Compound  Space group  Functional  Result
Zr3Rh2Au3  P-62m  r2SCAN  (ρλ)_max (worst transport axis) 20.9 ×10⁻¹⁶ Ω m²
La6ZnSb2  P-62m  r2SCAN+rVV10  (ρλ)_max (worst transport axis) 64.5 ×10⁻¹⁶ Ω m²; spin polarization of the current 59 %
Ca-Pd-Sn compound Ca<sub>2</sub>PdSn<sub>2</sub>  P4/mbm  r2SCAN  (ρλ)_max (worst transport axis) 50.8 ×10⁻¹⁶ Ω m²
yttrium rhodium antimonide Y<sub>2</sub>RhSb  P2<sub>1</sub>/m  r2SCAN  (ρλ)_max (worst transport axis) 149 ×10⁻¹⁶ Ω m²
Y<sub>4</sub>NiSeS<sub>2</sub>  P2/m  r2SCAN  (ρλ)_max (worst transport axis) 27.8 ×10⁻¹⁶ Ω m²
Sr-Ir-In compound Sr<sub>8</sub>Ir<sub>2</sub>In  C2/m  r2SCAN  (ρλ)_max (worst transport axis) 40.5 ×10⁻¹⁶ Ω m²; spin polarization of the current -4 %
Ag-Zn-Ga compound Ag<sub>2</sub>ZnGa<sub>6</sub>  C2/m  r2SCAN  (ρλ)_max (worst transport axis) 18.9 ×10⁻¹⁶ Ω m²
Y-Ta-Pd compound YTaPd<sub>6</sub>  P4/mmm  r2SCAN  (ρλ)_max (worst transport axis) 65.5 ×10⁻¹⁶ Ω m²
Y-Ru-Pt compound Y<sub>8</sub>Ru<sub>3</sub>Pt<sub>2</sub>  Cmmm  r2SCAN  (ρλ)_max (worst transport axis) 28.8 ×10⁻¹⁶ Ω m²
Ti-Nb-Fe compound Ti<sub>2</sub>NbFe  P4/mmm  r2SCAN  (ρλ)_max (worst transport axis) 15.1 ×10⁻¹⁶ Ω m²; spin polarization of the current 5 %
Zr3Pt3ZnAl2  Amm2  r2SCAN  (ρλ)_max (worst transport axis) 79.6 ×10⁻¹⁶ Ω m²
gold aluminum telluride AuAlTe  C2/m  r2SCAN+rVV10  (ρλ)_max (worst transport axis) 144 ×10⁻¹⁶ Ω m²